{"formula": "La2IrPdP2", "sg": "P-6m2", "xc": "r2SCAN meta-GGA", "wavelength (dip in reflectance) [nm]": 520, "reflectance (dip in reflectance) [%]": 27}
{"formula": "Ba2PdO2F2", "sg": "I4/mmm, No. 139", "xc": "r2SCAN meta-GGA", "wavelength (dip in reflectance) [nm]": 740, "reflectance (dip in reflectance) [%]": 5}
{"formula": "LaY2Ni", "sg": "P4/mmm, No. 123", "xc": "r2SCAN meta-GGA", "wavelength (dip in reflectance) [nm]": 570, "reflectance (dip in reflectance) [%]": 58}
{"formula": "Y3NiRh2In3", "sg": "P-62m, No. 189", "xc": "r2SCAN meta-GGA", "wavelength (dip in reflectance) [nm]": 650, "reflectance (dip in reflectance) [%]": 48}